First-principles data

According to DFT (PBEsol), LiZrRuSb [F-43m, no. 216] has a volume of the conventional unit cell (16 atoms) of 259.5 Å³.

According to DFT (r2SCAN), CaPdF6 [Fm-3m, no. 225] has a unit cell volume (Z = 4) of 568.4 Å³.